Crystal, Space group, Functional, Remark, Net magnetic moment [μB/formula unit]
BOF, Cc, r²SCAN+rVV10, -, 0.00
BaMo2(PO4)3, Cc, r²SCAN+U, -, 0.00
Cu3VTeS3, R3m, r²SCAN+rVV10, -, 0.00
CoNiCu2, P4mm, GGA-PBE, another spin order may be lower, 2.09
Li2PdPb, F-43m, r²SCAN, -, 0.00
BaSrZnWO6, I-4, r²SCAN, -, 0.00
CrIr3, P2/m, PBEsol+SOC, not the ground state, 0.00
LiTi3N4, Cmmm, r²SCAN, -, 0.00
Ba4Au2Sc2HfO8, I4/mmm, r²SCAN, -, 0.00
KTlOs2O8, C2/m, r²SCAN, -, 0.00
ZnAlAsSe, Pmm2, r²SCAN, -, 0.00
CaV(BO3)2, P-1, r²SCAN+U, -, 1.0